{"compound": "RuNiSi₂ (ruthenium nickel silicide)", "space_group": "P4/mmm, No. 123", "method": "PET-OMat-S (machine-learned potential)", "unit-cell volume (4 atoms) [Å³]": 48.05}
{"compound": "Ca₃SiS", "space_group": "Imma, No. 74", "method": "HISS", "unit-cell volume [Å³]": 569.6, "number of formula units Z": 4, "volume per atom [Å³]": 28.48}
{"compound": "BaPdO₃ (barium palladium oxide)", "space_group": "C2/m, No. 12", "method": "HSE", "unit-cell volume [Å³]": 298.4, "number of atoms in the cell": 20}
{"compound": "Nb4C3", "space_group": "R-3m", "method": "r²SCAN", "unit-cell volume (hexagonal axes, Z = 3) [Å³]": 262.3}
{"compound": "NaMnAs (sodium manganese arsenide)", "space_group": "P4/nmm, No. 129", "method": "r²SCAN", "unit-cell volume [Å³]": 123.0, "number of atoms in the cell": 6, "volume per atom [Å³]": 20.50}
{"compound": "BaRh₂AsP", "space_group": "P4/nmm, No. 129", "method": "r²SCAN", "unit-cell volume (Z = 2) [Å³]": 206.0}
{"compound": "HfHgTe₂ (hafnium mercury telluride)", "space_group": "R-3m, No. 166", "method": "vdW-DF3-opt1", "unit-cell volume (hexagonal axes) [Å³]": 409.6, "number of atoms in the cell": 12}
{"compound": "MgC₂ (magnesium carbide)", "space_group": "I4/mmm, No. 139", "method": "rSCAN", "unit-cell volume (Z = 2) [Å³]": 72.76}
{"compound": "δ′-NbN", "method": "SevenNet-l3i5 (machine-learned potential)", "unit-cell volume [Å³]": 43.82, "number of atoms in the cell": 4}
{"compound": "DyRh3Si2", "space_group": "P6/mmm", "method": "r²SCAN", "unit-cell volume (Z = 1) [Å³]": 94.86}
{"compound": "rocksalt YBi", "space_group": "Fm-3m, No. 225", "method": "r²SCAN", "unit-cell volume (8 atoms) [Å³]": 253.6}
{"compound": "Ag2MnCrSe4", "space_group": "R3m", "method": "r²SCAN", "unit-cell volume (hexagonal axes) [Å³]": 516.0, "number of atoms in the cell": 24}